Cd3BeS4 [P-43m], S vacancy
functional: r²SCAN with HSE06 band edges
charge-state transition level (0/2+) referenced to the VBM: 1.11 eV
charge-state transition level (0/2+) under the CBM: 1.64 eV

Cu2BeSnSe4 [I-4], N on Se's site
functional: r²SCAN with HSE06 band edges
charge-state transition level (−/0) referenced to the VBM: 0.06 eV
charge-state transition level (−/0) under the CBM: 1.14 eV

ordered W0.5Mo0.5S2 [Amm2, No. 38], V_S defect, site 4d at 0 0.12 0.33
functional: HSE06
charge-state transition level (−/0) referenced to the VBM: 0.87 eV
charge-state transition level (−/0) under the CBM: 0.66 eV

Zn2SnSiAs4 [I-4], Li on Zn's site, site 2c at 0 0.5 0.25
functional: HSE06
charge-state transition level (−/0) referenced to the VBM: 0.02 eV
charge-state transition level (−/0) under the CBM: 1.34 eV